r2SCAN+rVV10 with HSE06 band edges predicts that a tin substitutional on indium in Al₄InSb₅ (Imm2, No. 44) (under the most favorable growth conditions for the defect) has a formation energy with Fermi level at valence band top (charge +1) of -0.29 eV, a formation energy with Fermi level at valence band top (charge 0) of 0.84 eV and a formation energy with Fermi level at valence band top (charge -1) of 2.23 eV. r2SCAN gives In₃Ag₈Y (P3m1, No. 156) a states at the Fermi level per eV per atom of its element (Y 4d) of 0.45, a states at the Fermi level per eV per atom of its element (Ag 4d) of 0.031, a states at the Fermi level per eV per atom of its element (In 5s) of 0.090 and a states at the Fermi level per eV per atom of its element (In 5p) of 0.31. r2SCAN predicts that AlSr₂NaP₃ (C2/m, No. 12) has an energy above hull of 0.0 meV/atom, a cohesive energy of 3.70 eV/atom and a density of 3.14 g/cm³. r2SCAN+rVV10 predicts that CuGdBaSe₃ (Cmcm, No. 63) (at 300 kelvin) has a lattice thermal conductivity (a) of 3.1 W/(m K), a lattice thermal conductivity (b) of 1.4 W/(m K) and a lattice thermal conductivity (c) of 1.6 W/(m K). r2SCAN predicts that TmMgSn (I4/mmm) has a formation energy of -0.62 eV per atom. r2SCAN+D3(BJ) predicts that a gallium substitutional on tin in Sn₄Rh₄Ba₃ (I4̄2m, No. 121) (1 out of 12) has a substitution energy of 0.32 eV. r2SCAN predicts that forsterite (Mg₂SiO₄) has a density of 3.23 g/cm³, an energy above competing phases of -28 meV/atom and a cohesive energy of 5.86 eV/atom. Experimentally, Mg2SiO4 (Pnma) has a density of 3.21 g/cm³ (orthorhombic, 298 K). r2SCAN+SOC predicts that p-type transport in Ta₃YO₉ (P2₁/m, No. 11) has a Seebeck coefficient at 900 K (doping 1e+18 per cm³) of 843 μV/K, a Seebeck coefficient at 900 K (doping 1e+19 per cm³) of 645 μV/K, a Seebeck coefficient at 900 K (doping 1e+20 per cm³) of 446 μV/K and a Seebeck coefficient at 900 K (doping 1e+21 per cm³) of 248 μV/K. PBEsol predicts that PtPbO₄ (P2/m, No. 10) has a density of 10.45 g/cm³, a mean distance to the nearest neighbour of 2.026 Å, a lattice constant a of 4.759 Å, a lattice constant b of 3.268 Å, a lattice constant c of 4.765 Å and a β of the conventional cell of 91.64 °. r2SCAN predicts that AlRu₆Nb₅ (Immm, No. 71) has a resistivity times mean free path along worst axis of 28.7 ×10⁻¹⁶ Ω m². r2SCAN gives Cs2KBiF6 (Fm-3m) (remark: has imaginary modes) an electronic permittivity of 2.29, a refractive index of 1.51, a birefringence of 0.000, a reflectance below the gap of 0.042, an electronic polarisability of 15.9 Å³ per formula unit and a highest polar longitudinal frequency of 400 cm-1. PBEsol gives ZnNaKTe₂ (I4̄m2, No. 119) (remark: doubtful) a static dielectric constant of 19.6. HSE06 predicts that Bi₂AuRb₂Cs₃ (R3̄m, No. 166) has a calculated band gap of 1.10 eV. PBEsol predicts that a neutral Nb vacancy (site 2 of 7) in TaNb7As2P6 (Cm) (32-atom cell, from the pure elements) has a formation energy of 4.52 eV. r2SCAN and r2SCAN+rVV10 gives TlSbP2S6 (P21) (remark: signs depend on the cell's orientation) a Pockels coefficient (r22) of -9.85 pm/V, a Pockels coefficient (r61) of -5.28 pm/V, a Pockels coefficient (r12) of -4.43 pm/V, a Pockels coefficient (r52) of 2.83 pm/V, a Pockels coefficient (r41) of 2.45 pm/V and a Pockels coefficient (r63) of 1.95 pm/V. r2SCAN gives InTi₂N MAX phase a root-mean-square Fermi velocity of 3.35 10⁵ m/s, a plasma frequency along a of 3.38 eV, a plasma frequency along b of 3.38 eV and a plasma frequency along c of 3.22 eV.